| Crystal | Symmetry | Case | Functional | Result |
|---|---|---|---|---|
| Y3MnGaS7 | P63 | - | r2SCAN | percent change of axes for 1 percent of volume (a) 0.33; percent change of axes for 1 percent of volume (c) 0.34 |
| GaAgZr | Amm2 | - | HSE03 | density of states within about 0.4 eV of the Fermi level 0.525 states/eV per atom |
| CuPdLa2 | P4/mmm | - | MACE-MPA-0 (machine-learned potential) | lowest optical phonon at the zone centre (negative if imaginary) 40.95 cm⁻¹ |
| NbTa2MnS8 | Pmm2 | - | r2SCAN+rVV10 | calculated band gap 0.00 eV |
| V12Zn3Si | Pmmm | - | r2SCAN | net magnetic moment 0.00 μB/atom |
| Mn6SrAs4 | P-6m2 | - | r2SCAN | formation energy -0.50 eV/atom |
| P-4m2 Si3Ge(112) [diamond structure (110)] deposited on F-43m AlSb(110) | - | - | r2SCAN+rVV10 | work of separation 1.55 J/m²; shortest distance across 2.40 Å; interface dipole 0.675 eV |
| RhMgRbF6 | Imma | - | r2SCAN | formation energy -2.80 eV/atom |
| ordered AlSb0.5As0.5 | I-42d | - | r2SCAN | rms displacement along one axis (Al, 0 K) 5.3 pm; rms displacement along one axis (Al, 300 K) 9.6 pm; rms displacement along one axis (As, 0 K) 4.2 pm; rms displacement along one axis (As, 300 K) 8.9 pm; rms displacement along one axis (Sb, 0 K) 3.8 pm; rms displacement along one axis (Sb, 300 K) 9.1 pm |
| Mg7SiN6 | Ibam | electron transport | r2SCAN+SOC | Seebeck coefficient at 300 K (doping 1e+18 per cm³) -329 μV/K; Seebeck coefficient at 300 K (doping 1e+19 per cm³) -149 μV/K; Seebeck coefficient at 300 K (doping 1e+20 per cm³) -41 μV/K |
| CuZnZr | P-6m2 | - | r2SCAN | formation energy -0.24 eV/atom |
| Cs3LiTi7O16 | P1 | Ti on Li's site | HSE06 | transition level above valence band (+3/+2) 3.63 eV; transition level below conduction band (+3/+2) 0.93 eV |